Calculated properties

At the DFT (r2SCAN) level, protoenstatite (MgSiO<sub>3</sub>) shows a volume of the conventional unit cell (Z = 8) of 429.6 Å³.

At the MS-PBEl level, Te in Pm-3m shows a volume of the conventional unit cell of 31.68 Å³ and a number of atoms in the cell of 1.